r2SCAN+rVV10 run on tetragonal lanthanum cobalt oxide (LaCoO3) (space group P4/mbm) (remark: doubtful: the run may have ended in a false, metastable or unconverged electronic or spin state; another spin order may be lower) finished: total magnetization = 1.39 μB per formula unit
HSE06 run on orthorhombic BiLa7N16O8Ta8 (space group Fmm2) finished: total spin moment per formula unit = 0.00 μB
r2SCAN+U run on monoclinic potassium cobalt oxide (K2Co2O5) (space group C2/c) finished: net moment per formula unit = 0.00 μB
r2SCAN+rVV10 run on LuThSb2Te2 (space group P4mm) finished: magnetic moment = 0.00 μB/formula unit
r²SCAN run on triclinic Cr2Ge4O14Sr3 (space group P1) (remark: another spin order may be lower) finished: total magnetic moment = 6.00 μB per formula unit
r²SCAN run on orthorhombic Nb-V-Mn compound NbVMn (space group Imma) finished: magnetic moment per formula unit = 0.00 μB
r²SCAN run on ScTiNbB6 (space group P-6m2) finished: magnetic moment per formula unit = 0.00 μB
r²SCAN run on Ca2NiFeO6 (space group P21/c) finished: total spin moment = 4.0 μB per formula unit
r²SCAN run on hexagonal manganese nitride (Mn3N) (space group P6322) (remark: other calculations of this phase find no net moment) finished: magnetic moment = 9.17 μB/formula unit
r²SCAN run on monoclinic AsO5V (space group Cc) finished: net moment per formula unit = 0.00 μB
PBE run on cubic thorium nickel antimonide (Th3Ni3Sb4) (space group I-43d) finished: total spin moment = 0.00 μB/formula unit
r²SCAN run on monoclinic Ca3GeS2Se2 (space group Cc) finished: magnetic moment = 0.00 μB/formula unit